| crystal | space group | system | theory | work function [eV] |
|---|---|---|---|---|
| SrCr2As2 | I4/mmm | (101) surface, ending in half a plane of Sr over Cr | DFT-r2SCAN | 3.12 |
| B₄CeOs₄ | P4₂/n | (110) surface plane, terminated by B over Os | DFT-r2SCAN | 5.19 |
| Ti2Os4AlSb | P4/mmm | (111) surface | DFT-r2SCAN | 4.17 |
| O₅Ti₃ | C2/m | (101) surface plane | DFT-r2SCAN | 3.25 |